Computed values

r2SCAN meta-GGA gives Ca2NH (R-3m) a volume of the unit cell (hexagonal axes) of 191.5 Å³ and a number of atoms in the cell of 12.